When InTe (P6_3/mmc, no. 194) is calculated with r2SCAN+rVV10 and r2SCAN, the electron Fröhlich parameter αe is 0.322, the polaron binding energy for electrons is 6.6 meV, the effective mass of the electron polaron is 0.29 m0, the Fröhlich α (holes) is 0.379, the hole-polaron binding energy Eb is 7.8 meV and the polaron effective mass mp* (holes) is 0.23 m0.

When NbFeP (F-43m, no. 216) is calculated with PBEsol (remark: doubtful), the ε(0) is 39.1.

We ran r2SCAN on Cd4MgHgSe4Te2 (Pmm2, no. 25) (pressure: 1.5 GPa) and found that its calculated minimum vertical band gap is 0.808 eV.

When amorphous GeAsTe (atomic ratio Ge:As:Te = 38:23:39) is calculated with r2SCAN+rVV10 (remark: a learned potential made the glass; its conductivities tend to be high), the Cahill-Pohl minimum thermal conductivity at 300 K is 0.32 W m-1 K-1, the κ_min (Cahill-Pohl, high-T limit) is 0.33 W m-1 K-1, the longitudinal sound speed cL is 2.65 km s⁻¹ and the S-wave velocity is 1.46 km s⁻¹.

When YCo2GeSi (I4mm, no. 107) is calculated with r2SCAN, the closest Co–Si contact distance is 2.24 angstrom, the closest Co–Ge contact distance is 2.33 angstrom and the closest Y–Ge contact distance is 3.02 angstrom.

When CsW2O6 (I4_1/amd, no. 141) is calculated with r2SCAN+U, the magnitude of the W spin magnetic moment with spin-orbit coupling is 0.23 μ_B and the spin contribution to the total magnetic moment with SOC is 0.87 μB per formula unit.

When the (0001) surface plane of V2AlC (R3m, no. 160) (Al-terminated, with V beneath) is calculated with r2SCAN, the WF is 4.19 eV.

When BaLaCd2Zn2 (P-3m1, no. 164) is calculated with PET-OMAD-S (machine-learned potential), the VRH shear modulus G is 17.67 GPa, the polycrystalline Young's modulus (Hill) is 45.92 GPa, the elastic constant C11 is 82.51 GPa, the elastic constant C12 is 32.33 GPa, the elastic constant C13 is 19.63 GPa and the elastic constant C33 is 49.97 GPa.

We ran r2SCAN+rVV10 with HSE06 band edges on a substitutional vanadium impurity at the Pt site in PtO2 (P6_3mc, no. 186) and found that its zero-phonon line (ZPL) for hole capture at q = -1 is 1.98 eV, its relaxation energy E_rel (hole capture, initial charge -1) is 0.21 eV, its average phonon energy ⟨ħω⟩ for hole trapping at a defect of charge -1 is 68 meV and its PL band maximum ħω_max for radiative capture of a VBM hole in charge state -1 is 1.77 eV.

We ran r2SCAN shifted to the HSE06 gap on ErP5O14 (C2/c, no. 15) and found that its static index of refraction (electronic only) is 1.60, its optical dielectric constant is 2.55, its refractive index at 589 nm is 1.61, its Δn(λ → ∞) is 0.028, its Δn(589 nm) is 0.029 and its Abbe number Vd is 82.

When Ba8In6O17 (C2/m, no. 12) is calculated with r2SCAN, the closest In–O contact distance is 2.04 angstrom and the closest Ba–O contact distance is 2.61 angstrom.

When Pb3Sn2BeTe6 (C2/m) is calculated with MACE-MPA-0 (machine-learned potential), the atomic volume is 32.3 Å^3/atom.

When conduction-band electrons in Ag2Ga2TeS3 (C2, no. 5) is calculated with HSE06+SOC, the absolute Seebeck coefficient S(T = 300 K) at doping level N = 1e+18 cm⁻³ is -268 μV/K, the absolute Seebeck coefficient S(T = 300 K) at doping level N = 1e+19 cm⁻³ is -103 μV/K and the absolute Seebeck coefficient S(T = 300 K) at doping level N = 1e+20 cm⁻³ is -27 μV/K.

When La5Al2Sb (I4/mcm, no. 140) is calculated with r2SCAN, the logarithmic derivative of the magnetic moment with respect to volume is 2.19 and the bulk modulus (K) is 44.5 GPa.

We ran PBEsol on Heusler MnCo2Sn (uniaxial ε_[110] = +3%, ε⊥ = 0) and found that its element-resolved orbital moment for the most magnetic element is 0.020 μ_B, its energy relative to the unstrained structure is 10.88 meV atom⁻¹ and its uniaxial tensile stress (negative in compression) is 8.876 GPa.

When the (001) surface plane of BiTi6S13Cl (P1, no. 1) is calculated with r2SCAN+rVV10, the surface energy σ is 0.16 J m-2.

When PrZn2 (Imma, no. 74) is calculated with r2SCAN, the R at λ = 450 nm is 48 %, the R at λ = 550 nm is 53 %, the R at λ = 633 nm is 58 % and the R at λ = 650 nm is 58 %.

We ran PBEsol on Co3AgAu3 (I4mm, no. 107) and found that its density ρ is 14.63 g/cm3, its average nearest-neighbor distance is 2.590 angstrom, its lattice parameter a is 2.796 angstrom, its length of lattice vector c is 25.42 angstrom and its average distance from the Au site to its 12 nearest neighbors is 2.826 angstrom.

We ran HSE06+SOC on Cu2TiTe3 (C2/m, no. 12) and found that its electron effective mass m* is 0.88 m0.

When TmCoSi (Pnma, no. 62) is calculated with r2SCAN, the elastic modulus c44 is 93.3 GPa, the elastic modulus c55 is 67.8 GPa and the elastic modulus c66 is 85.3 GPa.

When Mo3CrRh11Pt (Pmm2, no. 25) is calculated with r2SCAN, the atomic volume is 14.0 Å^3/atom.

We ran r2SCAN+rVV10 on NiSc6Br10 (P-1, no. 2) and found that its ⟨q_Bader⟩(Ni) is -2.64 e, its ⟨q_Bader⟩(Sc) is 1.65 e and its ⟨q_Bader⟩(Br) is -0.73 e.

When BaPb2Te3 (Immm, no. 71) is calculated with r2SCAN+rVV10, the E_hull is 30 meV atom⁻¹, the cohesive energy is 3.66 eV/atom, the density ρ is 6.95 g/cm3 and the formation enthalpy with spin-orbit coupling is -0.933 eV/atom.

We ran r2SCAN on the (100) surface plane of La2PdPtZn4 (Amm2, no. 38) (terminated by a half layer of Zn, with LaPt beneath) and found that its WF is 3.45 eV.